Compound & Space group & Method & Result \\
\hline
CdMnS2 & R3m, #160 & r2SCAN & unit cell volume (hexagonal axes) 281.0 Å³; number of atoms in the cell 12 \\
AlRuPdIn & F-43m & HISS+SOC & cell volume V 240.4 Å³; number of formula units Z 4 \\
zirconium titanate (ZrTiO4) & Pmn2_1, #31 & PBE & cell volume 231.0 Å³; number of atoms in the cell 12 \\
rocksalt lead(II) selenide & Fm-3m, #225 & PBEsol & unit-cell volume (8 atoms) 227.2 Å³; volume per atom 28.40 Å³ \\
Ge3Si & P3m1, #156 & Tersoff (force field) & unit cell volume 87.74 Å³; number of formula units Z 1 \\
MnScSi & P-62m, #189 & r2SCAN & cell volume 148.1 Å³; number of atoms in the cell 9; volume per atom 16.46 Å³ \\
Hg2SeTe3Zn2 & Pmm2, #25 & PET-OMat-S (machine-learned potential) & volume of the conventional unit cell 251.9 Å³; number of atoms in the cell 8 \\
HfMn5V4 & P4/mmm, #123 & r2SCAN & cell volume (Z = 1) 142.7 Å³ \\